At the r2SCAN level, Al in Fm-3m (+1% uniaxial strain along [001]) shows an electrical resistivity at 300 K of 2.2 micro-ohm cm. Experimentally, unstrained Al (fcc, Fm-3m) has a resistivity of 2.7 μΩ cm (298 K).
According to PBEsol, B2 YMg has an electrical resistivity at 300 K of 46.8 micro-ohm cm.
At the r2SCAN level, LaScGe in I4/mmm shows a shear modulus μ of 43 GPa and a modulus of elasticity in tension of 106 GPa.
At the r2SCAN+U level, Sr₄Sn₃VO₁₂ in P2₁/c shows a density of 6.14 g/cc and a formation energy ΔEcp relative to the most competing phases of 34 meV atom⁻¹.
According to r2SCAN+D3(BJ), α-Ca has an avg. Fermi velocity vF of 4.573 10⁵ m/s.
At the r2SCAN level, Ba₅Cu₄₂P₁₀ in P4/mmm shows an E_f of -0.29 eV atom⁻¹.
According to r2SCAN, B1 ScSe has an electrical resistivity at 300 K of 65.5 micro-ohm cm.
At the r2SCAN level, LaPtGe in I4₁md shows a density of 9.72 g/cc and a density of states at the Fermi energy of 0.56 per eV per atom.
At the PBE level, TbCd₂ in P6/mmm shows an E_f of -0.34 eV atom⁻¹.
According to r2SCAN, TbAl₂Ge₂ in P3̄m1 has a density of 5.75 g/cc, a formation energy ΔEcp relative to the most competing phases of -49 meV atom⁻¹ and a density of states at the Fermi energy of 0.30 per eV per atom.
At the PBEsol level, AlBP₂ in P3m1 (-1.5% axial strain in the [11̄00] direction) shows a mean ε_trans of 0.267 %.
At the r2SCAN level, HfMoN₂ in P6̄m2 shows an E_f of -0.95 eV atom⁻¹.